Q: What does PBE give for normal spinel Zn2SnO4 (Fd-3m)?
A: The unit-cell volume (56 atoms) is 671.3 Å³.

Q: What does r2SCAN+U+rVV10 give for TlVHBr2 (Cmcm)?
A: The cell volume is 475.4 Å³ and the number of atoms in the cell is 20.

Task: estimate the r²SCAN result for Al2InN3 (Cc).
Answer: unit cell volume (Z = 4) 285.8 Å³

Task: estimate the vdW-DF-cx result for tetragonal hafnium oxide.
Answer: cell volume V (6 atoms) 66.23 Å³

Task: estimate the CHGNet 0.3.0 (machine-learned potential) result for CaNa4CS (P-6m2) (remark: doubtful: it relaxed to a cell whose proportions differ from the given one's by over 8%).
Answer: volume of the conventional unit cell (Z = 1) 160.5 Å³

Task: estimate the PBEsol result for ZrCs2BrCl5 (Cm).
Answer: cell volume V 558.9 Å³ and number of formula units Z 2

Q: What does r2SCAN+rVV10 give for bromine monofluoride (P212121)?
A: The volume of the unit cell (16 atoms) is 350.6 Å³.

Q: What does PET-MAD-S 1.6 (machine-learned potential) give for Lu3YC2F4 (Cm)?
A: The volume of the conventional unit cell (20 atoms) is 301.6 Å³.

Q: What does PBEsol give for InPd (C2/m)?
A: The conventional cell volume (Z = 10) is 365.8 Å³ and the volume per atom is 18.29 Å³.

Task: estimate the PBEsol result for CsH2N (P1).
Answer: conventional cell volume (4 atoms) 74.48 Å³

Task: estimate the r²SCAN result for NiK2P2 (Cmcm).
Answer: cell volume V 487.8 Å³, number of atoms in the cell 20 and volume per atom 24.39 Å³

Task: estimate the r²SCAN result for Hg3Pt2Sr (P6/mmm).
Answer: unit-cell volume (6 atoms) 136.0 Å³

Task: estimate the r²SCAN result for InAg5Mg4 (P4/mmm).
Answer: unit cell volume 183.3 Å³ and number of atoms in the cell 10

Task: estimate the PBEsol result for K4Cd4As2BiSb (I4mm).
Answer: conventional cell volume (Z = 2) 704.7 Å³

Task: estimate the r²SCAN result for Zn15Mg2Ca2 (R-3m).
Answer: conventional cell volume (hexagonal axes, Z = 3) 936.5 Å³

Q: What does LDA give for gallium phosphide (P-6m2)?
A: The unit-cell volume (2 atoms) is 33.81 Å³.

Q: What does r2SCAN+U give for In2VF6 (P21/c)?
A: The volume of the conventional unit cell (18 atoms) is 307.4 Å³.

Q: What does r2SCAN+rVV10 give for UBi2Cs2Se6 (C2/m)?
A: The conventional cell volume (22 atoms) is 785.8 Å³ and the volume per atom is 35.72 Å³.

Q: What does r²SCAN give for Ga2InP2As (Cm)?
A: The conventional cell volume is 273.4 Å³ and the number of atoms in the cell is 12.

Q: What does r2SCAN+rVV10 give for PtRb2As2 (Cmcm)?
A: The cell volume (Z = 4) is 577.0 Å³.

Q: What does PBE give for Li5Mg7Fe4 (R3m)?
A: The unit cell volume (hexagonal axes, 48 atoms) is 818.4 Å³.

Q: What does r²SCAN give for TaSi (P-6m2)?
A: The unit cell volume is 31.74 Å³ and the number of formula units Z is 1.

Q: What does r2SCAN+rVV10 give for HfZrS3Te (P3m1)?
A: The cell volume (6 atoms) is 147.3 Å³.

Task: estimate the r2SCANh result for Mg4Hg4Si8P15N (P1).
Answer: volume of the conventional unit cell (Z = 1) 648.0 Å³

Task: estimate the rev-vdW-DF2 result for ordered Hg0.4Zn0.6Te (I-4m2).
Answer: unit cell volume 631.4 Å³ and number of atoms in the cell 20

Q: What does MACE-MPA-0 (machine-learned potential) give for lithium chromium oxide (Cmcm) (remark: doubtful)?
A: The conventional cell volume is 148.8 Å³, the number of atoms in the cell is 16 and the volume per atom is 9.302 Å³.

Task: estimate the PBEsol+D3(BJ) result for TlLiS2 (P-4m2).
Answer: conventional cell volume (4 atoms) 89.19 Å³ and volume per atom 22.30 Å³

Q: What does PET-OMAD-S (machine-learned potential) give for Ga3AlAs4 (Pm)?
A: The conventional cell volume is 182.2 Å³ and the number of formula units Z is 1.

Q: What does r²SCAN give for TiNi4Zn2Ge (P4/mmm)?
A: The cell volume V (8 atoms) is 96.70 Å³ and the volume per atom is 12.09 Å³.

Task: estimate the OFR2 result for Sr2Ca2Mg2P2BiSb (Cm).
Answer: conventional cell volume (Z = 2) 564.3 Å³

Task: estimate the vdW-DF3-opt2 result for MgZn2-type Os2Sc.
Answer: unit cell volume (12 atoms) 197.9 Å³

Q: What does SevenNet-0 (machine-learned potential) give for ordered Hf0.5Ti0.5O2 (I41md)?
A: The cell volume (24 atoms) is 281.4 Å³.